Simulation summary

Compound; Space group; Case; Method; Remark; Result
orthorhombic CrRh; Cmmm; -; r²SCAN; doubtful; minimum atomic pair distance r_min 2.163 angstrom
orthorhombic TiSn7O16; Immm; -; r²SCAN; -; "s11(0 K) 2.77 1/TPa; s22(0 K) 2.81 1/TPa; s33(0 K) 3.06 1/TPa; s12(0 K) 0.33 1/TPa; s13(0 K) -1.07 1/TPa; s23(0 K) -1.08 1/TPa"
orthorhombic BaSc2O4; Pnma; -; r²SCAN; -; "Sc–O nearest-neighbor distance 2.06 angstrom; Ba–O nearest-neighbor distance 2.64 angstrom"
CuP10; P-1; (100) surface, ending in 4 P over 3 P, from the bulk band edges; HSE; -; surface EA 3.73 eV
HfOS; P213; Fe on Hf's site, in the growth that favours it most; r2SCAN with HSE06 band edges; -; formation energy in the -4 charge state with the Fermi level at the valence band maximum 15.10 eV
tetragonal Sr2Ag; I4/mcm; -; r²SCAN; -; "mean Sr Bader volume 31.7 Å^3; mean Ag Bader volume 51.2 Å^3"
monoclinic HfZr2Pd4As4; Pm; -; r²SCAN; -; "principal EFG component Vzz at the Hf site -7.56 ×10²¹ V/m²; hafnium electric field gradient (EFG) asymmetry parameter 0.02; magnitude of CQ(Hf) 616 MHz; highest nuclear quadrupole resonance frequency of hafnium 132 MHz"
tetragonal HfCuSiAs; P4/nmm; conduction electrons; r2SCAN + SOC; The undoped crystal's own electrons and holes change the coefficient by 10 μV/K or more up to 10²¹ per cm³ at 300 K, up to 10²¹ at 600 K and up to 10²¹ at 900 K, and the second set's often at heavier doping and lower temperature too. Those values hang on the overlap, and on giving electrons and holes the same relaxation time. r2SCAN can close a real gap; "maximum power factor divided by relaxation time at 300 K 0.82 ×10¹⁰ W/(m K² s); maximum power factor divided by relaxation time at 600 K 4.5 ×10¹⁰ W/(m K² s); maximum power factor divided by relaxation time at 900 K 7.5 ×10¹⁰ W/(m K² s)"
monoclinic RaFe2Se3; Pm; -; r²SCAN; -; "mean-field critical temperature 1320 K; paramagnetic Curie temperature θp 183 K"
tetragonal protactinium(IV) fluoride; P-421c; -; HSE; -; theoretical band gap Eg 2.89 eV
orthorhombic Pt2NiGe; Fmmm; -; r²SCAN; -; bulk modulus B 214 GPa
orthorhombic LiRaYO3; Cmcm; -; r²SCAN; -; "n-type DOS effective mass 0.63 m_e; conduction-band effective DOS at 300 K 1.3e+19 cm^-3; energy distance from the lowest conduction band to the next 0.73 eV; hole eff. mass 2.5 m_e; valence-band density-of-states effective mass 3.9 m_e; Nv at 300 K 1.9e+20 cm^-3"
Ti6CP2; P-62m; -; r²SCAN; -; ρ × λ (worst axis) 36.2 ×10⁻¹⁶ Ω m²
orthorhombic Y2S2Se; Immm; -; GGA-PBEsol; -; static dielectric constant ε0 14.5
TlMn(SeO4)2; C2/m; -; r²SCAN; -; "theoretical direct band gap 0.82 eV; theoretical band gap including spin-orbit coupling 0.82 eV"
BeCuAgSnTe4; I-4; -; optB86b-vdW; -; E_mix (ref. BeCu2SnTe4 and BeAg2SnTe4, both I-4) 1.318 meV atom⁻¹
amorphous Sn0.51In0.49Ox; -; -; r2SCAN+rVV10; a learned potential made the glass; "material density 6.697 g/cm³; E 114.508 GPa; cation coordination number (mean) 5.745; average bond distance 2.106 angstrom; E_form -1.775 eV atom⁻¹"
rock-salt indium mononitride; Fm-3m; biaxial ε∥ = -0.8%, (110) plane; GFN1-xTB (tight binding); -; lowest optical phonon frequency at Γ (imaginary shown as negative) 254.7 cm⁻¹
rhombohedral Ga4BP5; R3m; -; r²SCAN; -; lowest optical phonon frequency at Γ (imaginary shown as negative) 65.02 cm⁻¹
tetragonal La4BiTe7; P-4m2; -; r2SCAN+rVV10; -; "unscreened free-carrier plasma energy ħω_p 4.70 eV; minimum unscreened plasma energy over polarizations 0.27 eV; lowest plasmon energy ħω_pl 14.99 eV; percentage of solar radiation absorbed by an opaque slab 54 %; fraction of daylight transmitted by a 10-nm-thick film 55 %; width of the hyperbolic region 1.25 eV"
monoclinic BiVO4(110)/SnS2(0001) heterostructure; -; -; r2SCAN+rVV10 with HSE06 band edges; -; "valence band discontinuity ΔEv (positive if higher in BiVO4) 0.73 eV; conduction band discontinuity ΔEc (positive if higher in BiVO4) 1.59 eV"
amorphous Si0.63Al0.27B0.1O1.81; -; -; r2SCAN+rVV10; a learned potential made the glass; "site-averaged Al Born charge 2.68 e; site-averaged B Born charge 2.18 e; site-averaged O Born charge -1.63 e; site-averaged Si Born charge 3.20 e"
trigonal Cu3Zn2Ga; P-3m1; -; r²SCAN; -; cell volume per atom 12.6 Å3/atom
SrGa4(101) on a WS2(0001) substrate; -; -; r2SCAN+rVV10; this method failed a lab check: work of separation; interface separation energy 0.75 J m⁻²
monoclinic CoV2S6; C2/m; for T = 600 K; r2SCAN+rVV10; "metallic, and in good metals electrons carry most of the heat; the lattice part leaves out scattering by electrons, so may be too high"; "lattice thermal conductivity along the a axis 1.7 W/mK; LTC along the b-axis 13 W/mK; κph ∥ c 7.6 W/mK"
trigonal BaMgPd2Zn2; P-3m1; -; r²SCAN; -; "magnitude of CQ(Mg) 4.64 MHz; highest nuclear quadrupole resonance frequency of magnesium 1.39 MHz; principal EFG component Vzz at the Pd site 3.33 ×10²¹ V/m²; palladium electric field gradient (EFG) asymmetry parameter 0.00; magnitude of CQ(Pd) 53.1 MHz; highest nuclear quadrupole resonance frequency of palladium 15.9 MHz"
Cs2ThCl4F2; C2/m; -; r2SCAN+rVV10; -; energy offset between the first and second valence bands 0.01 eV
tetragonal Hf4AuS8; I-4m2; neutral Au_{i} center, 26-atom supercell, referenced to the pure elements; PET-OMat-S (machine-learned potential); -; formation energy 1.22 eV
Y3Si5/AlGaAs2(001); -; -; r²SCAN; -; interface energy E_int -0.275 J m⁻²
tetragonal Ba2CoAuN; P4/mmm; -; GGA-PBEsol; without LO-TO splitting; maximum zone-center phonon frequency (no LO-TO splitting) 806 cm⁻¹
orthorhombic Ag2Te2O5; Ima2; -; r2SCAN+rVV10; -; "number of 2p electrons per oxygen atom in filled states 5.0; VBM-referenced center of mass of the occupied O 2p partial DOS -3.59 eV"
α-Zn2V2O7; C2/c; -; HSE; -; theoretical band gap Eg 4.04 eV